We ran r2SCAN on the (010) surface of CaC2 (C2/m) and found that its surface energy σ is 0.6 J m⁻².
When the (001) surface plane of LaRuSi (P4/nmm, No. 129) (outermost layer La, subsurface Si) is calculated with r2SCAN, the surface energy σ is 0.4 J m⁻².
We ran r2SCAN on the (001) surface plane of YNi₄Ge₂ (Pnma, No. 62) (without spin polarization) and found that its surface energy σ is 1.2 J m⁻².
When the (10-10) surface plane of CaLa₃Al₆Th₂O₁₈ (P321, No. 150) is calculated with r2SCAN+U, the surface energy σ is 1.4 J m⁻².
When the (100) surface plane of CaPtPdGa₂ (P4/nmm, No. 129) (8.2 Å thick) is calculated with HISS (remark: doubtful: it includes the strain energy of another functional's geometry), the surface energy σ is 1.1 J m⁻².
When the (011) surface of Ba2CdAs2 (Cmc21) is calculated with r2SCAN+rVV10, the surface energy σ is 0.7 J m⁻².
When the (102) surface plane of BaLaPd₂O₄ (P4/mmm, No. 123) is calculated with r2SCAN, the surface energy σ is 0.9 J m⁻².
When the (102) surface of YNiC2 (Amm2) (no spin) is calculated with r2SCAN, the surface energy σ is 1.7 J m⁻².
When the (11-20) surface plane of Rb₄PtAs₂ (R-3m, No. 166) (5.8 Å thick) is calculated with PET-OMat-S (machine-learned potential), the surface energy σ is 0.2 J m⁻².
We ran r2SCAN on the (001) surface plane of Ca₃Al₂Ge₂ (Immm, No. 71) and found that its surface energy σ is 0.5 J m⁻².
When the (101) surface of Sb3SeS3 (P-1) is calculated with r2SCAN+D4 (remark: perhaps lowered by a distortion), the surface energy σ is 0.2 J m⁻².
We ran PBEsol on the (0001) surface plane of Mg₁₃Rh(CN₂)₁₄ (P-3m1, No. 164) and found that its surface energy σ is 2.0 J m⁻².